Ge<sub>8</sub>HfTi<sub>2</sub>Zr in Pmm2 / GGA-PBEsol / density of states within about 0.4 eV of the Fermi energy: 0.347 states/eV per atom
CrFe<sub>2</sub>Ni<sub>9</sub> in P4/mmm / OFR2 / density of states within about 0.4 eV of the Fermi energy: 0.904 states/eV per atom / spin polarization around the Fermi energy: -15.85 % / maximum site-projected spin moment: 2.979 Bohr magnetons
Ag<sub>5</sub>Al<sub>7</sub> in Cmmm, tin substituting for aluminum (next to 7 Ag and 5 Al), 14.3% Sn / rev-vdW-DF2 / density of states within about 0.4 eV of the Fermi energy: 0.295 states/eV per atom
AuNi<sub>4</sub>Ti in F-43m, neutral nickel antisite on the titanium site, 24-atom cell / r²SCAN+rVV10 / density of states within about 0.4 eV of the Fermi energy: 0.858 states/eV per atom / spin polarization around the Fermi energy: -35.40 % / net spin magnetic moment per cell: 5.793 Bohr magnetons / maximum site-projected spin moment: 0.830 Bohr magnetons
La<sub>4</sub>Zn<sub>3</sub> in R-3 / optB88-vdW / density of states within about 0.4 eV of the Fermi energy: 1.149 states/eV per atom
NbSe<sub>6</sub>Te<sub>2</sub>W<sub>3</sub> in Pm, tantalum substituting for tungsten (site 1 of 3), 1 in 6 / HISS / density of states within about 0.4 eV of the Fermi energy: 0.293 states/eV per atom
BaMnP in P4/nmm / HISS (remark: doubtful: it relaxed to a cell whose proportions differ from the given one's by over 8%) / density of states within about 0.4 eV of the Fermi energy: 0.296 states/eV per atom / spin polarization around the Fermi energy: -35.20 % / maximum site-projected spin moment: 4.407 Bohr magnetons
MgPt<sub>7</sub> in Fm-3m / LDA / density of states within about 0.4 eV of the Fermi energy: 0.982 states/eV per atom
GeMoSi in Cmmm / optPBE-vdW / density of states within about 0.4 eV of the Fermi energy: 0.179 states/eV per atom
Ti3TaC2 in P63/mmc, N substituting for C, 1 in 16 / HSE / density of states within about 0.4 eV of the Fermi energy: 0.457 states/eV per atom
rock-salt InP in Fm-3m, Pt substituting for In, 1 in 16 / rMS-RPBEl / density of states within about 0.4 eV of the Fermi energy: 0.424 states/eV per atom
CrPt<sub>3</sub> in I4/mmm, neutral platinum antisite on the chromium site, 32-atom cell / GGA-PBEsol / density of states within about 0.4 eV of the Fermi energy: 1.081 states/eV per atom / spin polarization around the Fermi energy: 5.51 % / net spin magnetic moment per cell: 1.958 Bohr magnetons / maximum site-projected spin moment: 2.583 Bohr magnetons
Ga<sub>3</sub>In<sub>4</sub>SeTe<sub>6</sub> in P-1, neutral selenium interstitial, 28-atom cell / HSE / density of states within about 0.4 eV of the Fermi energy: 0.352 states/eV per atom
AgAu<sub>7</sub>PdSn<sub>3</sub> in Imm2 / GGA-PBEsol / density of states within about 0.4 eV of the Fermi energy: 0.285 states/eV per atom
CaIr<sub>2</sub>O<sub>6</sub>Sr in Amm2, 1 + 1 superlattice / HSE / density of states within about 0.4 eV of the Fermi energy: 0.245 states/eV per atom
Al<sub>6</sub>Co<sub>2</sub>Ni<sub>3</sub>Ru in P2/m, indium substituting for aluminum (site 2 of 3), 8.33% In / GGA-PBEsol / density of states within about 0.4 eV of the Fermi energy: 0.440 states/eV per atom / spin polarization around the Fermi energy: 3.60 % / maximum site-projected spin moment: 0.344 Bohr magnetons